Computed values

HfAl4GeSb (P2_1/c) | DFT (r2SCAN) | unit-cell volume 1158 Å³ | number of atoms in the cell 56 | volume per atom 20.67 Å³
YAgV2O6 (Pmn2_1) | PBE+U | unit cell volume 227.0 Å³ | number of formula units Z 2 | volume per atom 11.35 Å³
Ni5GeO4(BO3)2 (C2/c) | r2SCAN+U | cell volume V 1332 Å³ | number of formula units Z 8
Cu2HfSe3 (C2/m) | DFT (r2SCAN) | cell volume 499.4 Å³ | number of formula units Z 4
InGaP2 (R3m) | DFT (r2SCAN) | volume of the conventional unit cell (hexagonal axes) 1099 Å³ | number of formula units Z 12 | volume per atom 22.90 Å³
Mg2SiO4 (Imma) | DFT (r2SCAN) | cell volume (28 atoms) 268.8 Å³
RhPt6Ge (I-42m) | DFT (r2SCAN) | unit cell volume (16 atoms) 240.8 Å³
Hf3WN6 (Ia-3) | DFT (r2SCAN) | cell volume V 975.2 Å³ | number of formula units Z 8
Na2InSbS4 (C2) | DFT (r2SCAN) | cell volume (16 atoms) 360.0 Å³
LaP3O9 (C2/c) | DFT (r2SCAN) | unit cell volume 1457 Å³ | number of formula units Z 8
Be2Y2MnO7 (P-42_1m) | PBE+U | unit cell volume (Z = 2) 267.4 Å³
V2Mn2AlB3 (P6_3/mmc) | DFT-PBE | unit-cell volume (16 atoms) 170.7 Å³ | volume per atom 10.67 Å³
Ta2W2S7Se (P3m1) | rVV10 | volume of the unit cell (12 atoms) 234.7 Å³
CdZn4Te5 (Imm2) | DFT-PBEsol | cell volume V 581.2 Å³ | number of formula units Z 2
V2TiO5 (Cmcm) | DFT-PBEsol | volume of the conventional unit cell 352.0 Å³ | number of atoms in the cell 32
SiH3I (Pmn2_1) | HSE06+D3 | volume of the conventional unit cell 219.3 Å³ | number of atoms in the cell 10
Sc3Bi2Te (P-3m1) | PET-OMAD-S (machine-learned potential) | cell volume (6 atoms) 153.0 Å³ | volume per atom 25.50 Å³
Cs2TeS3 (Pnma) | r2SCANh | unit cell volume 1039 Å³ | number of formula units Z 4 | volume per atom 43.29 Å³
Ca2Au6Ge3 (P-62m) | DFT (r2SCAN) | unit-cell volume (11 atoms) 227.8 Å³
GaTe (R-3m) | rVV10 (remark: doubtful: it relaxed to a cell whose proportions differ from the given one's by over 8%) | cell volume V (hexagonal axes) 379.8 Å³ | number of formula units Z 6
ZrTi3Bi2P2 (P3m1) | DFT-PBEsol | unit-cell volume (8 atoms) 152.2 Å³ | volume per atom 19.02 Å³
GeO2 (I4_1/amd) | SCAN | volume of the conventional unit cell (Z = 4) 124.4 Å³
NiRu (P4/mmm) | PET-OMat-S (machine-learned potential) | conventional cell volume 24.67 Å³ | number of formula units Z 1
Co2Ni4B (I4/mmm) | DFT (r2SCAN) | volume of the conventional unit cell (Z = 2) 136.5 Å³